First-principles data

- LaInSe2 (Amm2), electrons: r2SCAN with spin–orbit coupling (remark: The undoped crystal's own electrons and holes change the coefficient by 10 μV/K or more up to 10¹⁸ per cm³ at 300 K, up to 10¹⁹ at 600 K and up to 10²⁰ at 900 K, and the second set's often at heavier doping and lower temperature too. Those values, of which some even have their sign reversed, hang on the gap, and on giving electrons and holes the same relaxation time. r2SCAN usually makes a gap too narrow. HSE06 gives these bands a gap of 0.32 eV) Seebeck coefficient at 600 K and a carrier concentration of 1e+18 cm⁻³ 38 μV K⁻¹, Seebeck coefficient at 600 K and a carrier concentration of 1e+19 cm⁻³ -118 μV K⁻¹, Seebeck coefficient at 600 K and a carrier concentration of 1e+20 cm⁻³ -209 μV K⁻¹, Seebeck coefficient at 600 K and a carrier concentration of 1e+21 cm⁻³ -68 μV K⁻¹
- InAsSe3 (C2/m), electrons: r2SCAN with spin–orbit coupling (remark: The undoped crystal's own electrons and holes change the coefficient by 10 μV/K or more up to 10¹⁹ per cm³ at 600 K and up to 10¹⁹ at 900 K, and the second set's often at heavier doping and lower temperature too. Those values hang on the gap, and on giving electrons and holes the same relaxation time. r2SCAN usually makes a gap too narrow. HSE06 gives these bands a gap of 0.87 eV) Seebeck coefficient at 600 K and a carrier concentration of 1e+18 cm⁻³ -252 μV K⁻¹, Seebeck coefficient at 600 K and a carrier concentration of 1e+19 cm⁻³ -311 μV K⁻¹, Seebeck coefficient at 600 K and a carrier concentration of 1e+20 cm⁻³ -145 μV K⁻¹